Within r²SCAN+SOC, Fe2Pt (Immm) is found to have a spin part of the magnetisation of 1.87 T.

An Al substitutional on Mg (AlMg) in Ga$_2$MgGeN$_4$ (I$\bar{4}$2m, No. 121) was studied in HSE06, where its transition level ε(+/0) measured from the VBM equals 3.39 eV and its transition level ε(+/0) measured down from the CBM equals 0.03 eV.

GdTbCu2O4 (P-3m1) was studied in r2SCAN, where its formation energy per atom equals -2.5 eV atom⁻¹.

Within r2SCAN, Zn$_2$CuPt$_2$CoTi$_2$ (P$\bar{4}$m2, No. 115) is found to have an electronic density of states at the Fermi level N(E$_F$) of 0.49 per eV per atom.

ZnMn$_2$C (R3m, No. 160) was studied in r2SCAN, where its bare intraband plasma frequency ħω_p equals 3.35 eV, its minimum unscreened ħω_p over polarizations equals 2.49 eV, its energy of the lowest-lying plasmon equals 13.38 eV, its absorptance averaged over the solar spectrum in the opaque limit equals 45 %, its luminous transmittance of a 10 nm thick film equals 27 % and its width of the hyperbolic frequency range equals 0.00 eV.

In$_3$Co$_3$Ir$_3$Hf$_2$Lu (Imm2, No. 44) was studied in r2SCAN (remark: not the ground state), where its net magnetization equals 0.2 μB/atom.

AsSeCl (P21/c) was studied in r²SCAN+rVV10, where its bulk modulus K equals 12 GPa.

RbNdS2 (R-3m) (at 600 K) was studied in r²SCAN+rVV10, where its 100 × F$_{cubic}$/F$_{harmonic}$ at classical thermal displacements equals 30, its four-phonon percentage of the total scattering rate of heat-carrying phonons equals 17 and its percentage contribution of tunneling to thermal conductivity equals 6.

Within r2SCAN, Al$_2$Ir$_2$Ca (P4/nmm, No. 129) is found to have an Ir 5d orbital occupancy per atom of 8.4, a normalized first moment of the occupied Ir 5d projected density of states about E$_F$ of -2.58 eV, an Al 3p orbital occupancy per atom of 2.1 and a normalized first moment of the occupied Al 3p projected density of states about E$_F$ of -3.44 eV.

Within rev-vdW-DF2, Y$_2$Sb$_2$B$_3$N$_3$Te$_6$ (P3, No. 143) is found to have a net magnetization of 0.0 μB/atom.

CdSe(10$\bar{1}$0) with a WGe$_2$ overlayer was studied in r2SCAN, where its interfacial energy σ equals 1.15 J m-2.

Mo$_4$YbK$_5$O$_{16}$ (C2/c, No. 15) was studied in r2SCAN, where its conduction-band density-of-states effective mass equals 12 mₑ, its effective density of states in the conduction band at 300 K equals 1.1e+21 per cm³, its splitting between the lowest CB and the next like-spin CB equals 0.00 eV, its energy separation to the opposite-spin conduction band minimum equals 3.14 eV, its hole density-of-states effective mass equals 8.8 mₑ and its N$_v$ at 300 K equals 6.6e+20 per cm³.

CuMgTiP$_3$O$_{12}$ (R3c, No. 161) was studied in r2SCAN, where its electric field gradient (EFG) V$_{zz}$ at copper nuclei equals 1.52 ×10²¹ V/m², its η$_Q$(Cu) equals 0.00, its modulus of the copper nuclear quadrupole coupling e²Qq/h equals 8.07 MHz, its highest Cu NQR frequency equals 4.03 MHz, its electric field gradient (EFG) V$_{zz}$ at magnesium nuclei equals -1.04 ×10²¹ V/m² and its η$_Q$(Mg) equals 0.00.

Co$_2$O$_5$P (C2/c, No. 15) was studied in r²SCAN+U, where its phonon cut-off frequency ν$_{max}$ equals 1134 cm-1, its frequency of the highest longitudinal optical (LO) mode at the Γ point equals 1107 cm-1, its average phonon wavenumber equals 446 cm-1, its equivalent Debye temperature for the first phonon frequency moment equals 856 K, its widest phononic band gap equals 320 cm-1 and its phonon zero-point energy E$_{ZP}$ equals 83.0 meV atom⁻¹.

Ra2MnNpO6 (Fm-3m) was studied in r²SCAN+U, where its opposite-spin valence band edge below the VBM equals 1.14 eV and its onset of opposite-spin states above the bottom of the conduction band equals 0.53 eV.

the 2D heterostructure Mo$_{0.25}$W$_{0.75}$Te$_2$/PtSTe was studied in r²SCAN+rVV10 with HSE06 band edges (remark: this method failed a lab check: barrier for holes), where its valence band offset E$_v$(PtSTe) − E$_v$(Mo$_{0.25}$W$_{0.75}$Te$_2$) equals -0.0852 eV.

Within r²SCAN+U+rVV10, rhombohedral CrCl$_3$ (R$\bar{3}$, No. 148) is found to have an elastic tensor component C$_{11}$ of 75.9 GPa, an elastic tensor component C$_{12}$ of 21.2 GPa, an elastic tensor component C$_{13}$ of 5.9 GPa, an elastic tensor component C$_{33}$ of 27.6 GPa, an elastic tensor component C$_{44}$ of 6.2 GPa and an elastic tensor component C$_{14}$ of -0.1 GPa.

PdGeTe$_4$ (P2/m, No. 10) was studied in r²SCAN+rVV10, where its E$_{exfol}$ equals 34.1 meV/Å^2 and its E$_{exf}$ (no vdW term) equals 15.88 meV/Å^2.

C$_{20}$O$_2$I$_2$F$_8$ (P2$_1$/c, No. 14) was studied in r²SCAN+rVV10, where its energy above hull (E$_{hull}$) equals 345 meV atom⁻¹, its atomization energy per atom equals 5.73 eV atom⁻¹, its ρ$_{calc}$ equals 2.78 g/cm3 and its formation enthalpy with spin-orbit coupling equals -0.420 eV atom⁻¹.

MgVO3 (Cmcm) (-1% uniaxial strain along [001]) was studied in r2SCAN, where its softest optical mode frequency at q = 0 (negative if unstable) equals 93.35 cm-1.

Y3Sc4Se8 (C2/m) was studied in r2SCAN, where its electronic density of states at the Fermi level N(E$_F$) equals 0.47 per eV per atom.

Within r²SCAN+rVV10, Bi$_2$Y$_6$Sb$_3$Te (C2/m, No. 12) is found to have an elastic tensor component C$_{44}$ of 67.5 GPa, an elastic tensor component C$_{55}$ of 34.0 GPa, an elastic tensor component C$_{66}$ of 30.1 GPa, an elastic tensor component C$_{15}$ of 17.0 GPa, an elastic tensor component C$_{25}$ of -9.3 GPa and an elastic tensor component C$_{35}$ of -7.6 GPa.

the GeSe(100) [Pnma]/CuPN$_2$(100) [I$\bar{4}$2d] heterointerface was studied in r²SCAN+rVV10 with HSE06 band edges, where its valence band offset E$_v$(GeSe) − E$_v$(CuPN$_2$) equals 0.257 eV and its conduction band offset E$_c$(GeSe) − E$_c$(CuPN$_2$) equals -1.70 eV.

Within r2SCAN, Ag$_6$Sr$_2$Ba (P6/mmm, No. 191) is found to have a bare intraband plasma frequency ħω_p of 4.58 eV, a minimum unscreened ħω_p over polarizations of 3.80 eV, an energy of the lowest-lying plasmon of 8.00 eV, a negative of the ratio of the real to the imaginary part of the permittivity at 633 nm of 0.67, an absorptance averaged over the solar spectrum in the opaque limit of 38 % and a luminous transmittance of a 10 nm thick film of 40 %.